Computed values

NiAg (P-6m2) by DFT-PBEsol (remark: doubtful) -> total spin moment per formula unit 0.24 μB
Sc7Ga2Te2 (Imm2) by DFT-r2SCAN -> total spin moment per formula unit 0.00 μB
Na2Tl2SiO4 (I-42m) by DFT-r2SCAN -> total spin moment per formula unit 0.00 μB
silver hafnium fluoride Ag3Hf2F14 (#2) by DFT-r2SCAN -> total spin moment per formula unit 0.00 μB
HfMoTc2 (Fm-3m) by DFT-PBEsol -> total spin moment per formula unit 0.00 μB
yttrium chloride Y2Cl3 (#12) by vdW-DF3-opt2 -> total spin moment per formula unit 0.00 μB
Ni11In2Te4 (Amm2) by r2SCAN+rVV10 -> total spin moment per formula unit 0.00 μB
PbSbO2I (#63) by r2SCAN+rVV10 -> total spin moment per formula unit 0.00 μB
ScMoTcRu intermetallic (#216) by DFT-r2SCAN -> total spin moment per formula unit 0.00 μB
Li6Ni2Tl3 intermetallic (#166) by DFT-PBE -> total spin moment per formula unit 0.00 μB
chromium nickel phosphide CrNiP (#62) by optPBE-vdW (remark: not the ground state) -> total spin moment per formula unit 1.26 μB
manganese scandium nitride MnScN2 (#141) by DFT-HSE06 -> total spin moment per formula unit 0.00 μB
BaMn9Ge4 (I4/mcm) by DFT-PBE (remark: another spin order may be lower) -> total spin moment per formula unit 8.71 μB
TlAgPbAs2S5 (#2) by r2SCANh -> total spin moment per formula unit 0.00 μB
platinum aluminum oxide Pt3AlO2 (#164) by DFT-r2SCAN -> total spin moment per formula unit 0.00 μB
potassium magnesium chloride K4MgCl6 (#167) by r2SCAN+rVV10 -> total spin moment per formula unit 0.00 μB
CdHgNi4O8 (F-43m) by DFT (LDA) (remark: another spin order may be lower) -> total spin moment per formula unit 2.63 μB
RbV2OTe2 (P4/mmm) by DFT-r2SCAN -> total spin moment per formula unit 0.00 μB
Ti2Fe3Co8Si3 (P4/mmm) by DFT-r2SCAN -> total spin moment per formula unit 19.8 μB
strontium manganese oxide Sr2Mn2O5 (#55) by DFT-r2SCAN -> total spin moment per formula unit 0.00 μB
HfO2 (Pbca) by DFT-r2SCAN -> total spin moment per formula unit 0.00 μB
MnPd8 intermetallic (#139) by DFT-HSE06 -> total spin moment per formula unit 7.38 μB
uranium cobalt phosphide UCoP2 (#129) by SCAN+rVV10 -> total spin moment per formula unit 2.35 μB
lithium iron vanadium oxide Li2Fe3VO8 (#166) by r2SCAN+U -> total spin moment per formula unit 0.00 μB